First-principles data

| compound | space group | case | functional | remark | result | lab value |
|---|---|---|---|---|---|---|
| Na3Mg2FeO6 | C2/m | - | r2SCAN+U | - | paramagnetic Curie temperature θp 15 K | - |
| Ba3Au2In7 | R-3m | - | r2SCAN+D3(BJ)-ATM+SOC | doubtful: it includes the strain energy of another functional's geometry | formation energy per atom -0.56 eV/atom | - |
| C5H2Cl2N4 | P2_12_12_1 | - | r2SCAN+rVV10 | - | electron DOS effective mass 6.0 m₀; effective density of states for electrons at T = 300 K 3.7e+20 cm^-3; ΔE to next CB 0.00 eV; hole effective mass mh* 6.2 m₀; DOS effective mass m*_DOS (holes) 9.6 m₀; effective density of states in the valence band at 300 K 7.4e+20 cm^-3 | - |
| Y5Au2Bi | I4/mcm | - | r2SCAN meta-GGA | - | EFG tensor eigenvalue Vzz for Bi -13.0 ×10²¹ V/m²; quadrupole asymmetry parameter for bismuth 0.00; abs(CQ) for Bi 132 MHz; highest zero-field quadrupole resonance frequency of the Bi nuclei 22.1 MHz | - |
| Ni2IrSn | P4/mmm | - | r2SCAN meta-GGA | - | Re εr at 633 nm wavelength -3.6; Im(ε) at 633 nm 28 | - |
| BiOS | I4/mmm | - | r2SCAN+rVV10 | has imaginary modes | phonon ω_min (imaginary modes negative) -14 1/cm; maximum phonon wavenumber 532 1/cm | - |
| NiIrPt2 | R3m | - | r2SCAN meta-GGA | metallic, and in good metals electrons carry most of the heat | Pugh's ductility index (B/G) 2.48; compressional wave velocity 4.64 km s⁻¹; transverse speed of sound 2.38 km s⁻¹; Debye sound velocity vD 2.66 km s⁻¹; Debye temperature 329 K; theoretical minimum κL 0.90 W/m·K | - |
| Pt4Sb | Imma | - | r2SCAN meta-GGA | - | Re εr at 633 nm wavelength -1.9; Im(ε) at 633 nm 33 | - |
| BaSc2Bi2O | P4/mmm | - | HSE06 hybrid DFT | - | computed electronic band gap 0.00 eV | - |
| Ir2Te2BrCl | Pmm2 | - | r2SCAN+rVV10 | - | Br 4p electron count per atom (filled states) 5.3; centre of gravity of the occupied Br 4p states with respect to the Fermi energy -3.32 eV; Cl 3p electron count per atom (filled states) 5.4; centre of gravity of the occupied Cl 3p states with respect to the Fermi energy -3.74 eV | - |
| Y3As2Se | Immm | - | r2SCAN meta-GGA | - | unscreened plasma energy of the conduction electrons 4.26 eV; minimum principal-axis bare plasma energy ħω_p,min 4.19 eV; lowest bulk plasmon energy 1.38 eV; width of the transparent region above the plasmon frequency 0.42 eV; solar-weighted absorptance of an optically thick sample 59 %; visible transmittance T_vis at a film thickness of 10 nm 59 % | - |
| Ti2V5Mo4 | C2/m | - | r2SCAN meta-GGA | - | EFG tensor eigenvalue Vzz for Ti -1.03 ×10²¹ V/m²; quadrupole asymmetry parameter for titanium 0.44; abs(CQ) for Ti 6.17 MHz; highest zero-field quadrupole resonance frequency of the Ti nuclei 1.29 MHz | - |
| FeZnSnO4 | Imma | neutral H interstitial, 28-atom cell | r2SCAN+rVV10 | - | average DOS within approximately ±0.4 eV of the Fermi level 0.137 states/eV per atom; electron spin polarization in an energy window around EF -70.26 %; net spin magnetization integrated over the cell 15.76 Bohr magnetons; largest atomic spin magnetic moment 3.534 Bohr magnetons | - |
| CaAsO3 | P-1 | - | r2SCAN meta-GGA | - | linear pressure coefficient of Eg 17.5 meV/GPa; computed band-gap deformation potential dE_g/d ln V -0.98 eV; computed logarithmic volume derivative of the minimum direct bandgap -1.13 eV; bulk modulus of elasticity 55.7 GPa | - |
| SrAgF6 | R-3m | - | r2SCAN meta-GGA | - | Ag 4d electron count per atom (filled states) 8.6; centre of gravity of the occupied Ag 4d states with respect to the Fermi energy -5.19 eV; F 2p electron count per atom (filled states) 5.6; centre of gravity of the occupied F 2p states with respect to the Fermi energy -2.94 eV | - |
| CaZn3O4 | Amm2 | holes | HSE06 with spin–orbit coupling | - | maximum power factor per unit relaxation time (PF/τ) at 300 K 17 ×10¹⁰ W/(m K² s); maximum power factor per unit relaxation time (PF/τ) at 600 K 42 ×10¹⁰ W/(m K² s); maximum power factor per unit relaxation time (PF/τ) at 900 K 56 ×10¹⁰ W/(m K² s) | - |
| tungsten trioxide (WO3) | P-42_1m | - | r2SCAN meta-GGA | - | Pugh's ductility index (B/G) 1.91; compressional wave velocity 5.91 km s⁻¹; transverse speed of sound 3.28 km s⁻¹; Debye sound velocity vD 3.66 km s⁻¹; Debye temperature 448 K; theoretical minimum κL 1.2 W/m·K | WO3 (phase not stated): Debye temperature = 380 K (1 to 55 K, calorimetric, heat capacity) |
| CoMnV4O12 | P1 | at 300 K | r2SCAN+U | - | lattice thermal conductivity (κl) along [100] 3.4 W/m·K; b-direction phonon thermal conductivity kph 2.0 W/m·K; κ_lat (c axis) 2.1 W/m·K | - |
| Mg2GaCr3S8 | R-3m | temperature: 300, mass of: Ga, mass: 27.0 | Boltzmann equation in r2SCAN, with Ga's mass set to 27 | - | average phonon linewidth-to-frequency ratio at 300 K from the r2SCAN Boltzmann transport equation with the mass of one element modified 0.77 %; wave-like tunneling fraction of the lattice thermal conductivity at 300 K from the Boltzmann transport equation in r2SCAN with the mass of one element altered 2.20 %; four-phonon contribution to the total scattering rate of heat-carrying phonons at 300 K with one element's mass modified (BTE, r2SCAN) 4.3 %; Λ50 at 300 K (phonon BTE, r2SCAN, mass of one element changed) 131.1 nm | - |
| Ag2HgGeTe4 | I-4 | p-type carriers | HSE06 with spin–orbit coupling | - | maximum power factor per unit relaxation time (PF/τ) at 300 K 5.1 ×10¹⁰ W/(m K² s); maximum power factor per unit relaxation time (PF/τ) at 600 K 15 ×10¹⁰ W/(m K² s); maximum power factor per unit relaxation time (PF/τ) at 900 K 29 ×10¹⁰ W/(m K² s) | - |
| Cu2InGaS4 | I-4 | - | r2SCAN meta-GGA | signs depend on the cell's orientation | linear EO (Pockels) coefficient r41 1.70 pm/V; linear EO (Pockels) coefficient r63 1.64 pm/V; linear EO (Pockels) coefficient r51 1.33 pm/V; linear EO (Pockels) coefficient r13 1.24 pm/V | - |
| Cu12Zn6Ge5TeSe24 | C2 | - | HSE06 hybrid DFT | - | formation energy per atom -0.44 eV/atom | - |
| Ti3CAs | Cmcm | - | r2SCAN meta-GGA | - | electron–phonon coupling constant times mean square phonon energy (r2SCAN, including any spin–orbit correction) 407 meV²; α²F-weighted log-average phonon energy from r2SCAN, including any correction for SOC 29.7 meV | - |
| Ag2CdGeTeSe3 | Cm | Ge vacancy defect, in the growth that favours it most | r2SCAN+rVV10 with HSE06 band edges | further charges may be stable | formation energy ΔEf with the Fermi level at the center of the bandgap 2.16 eV | - |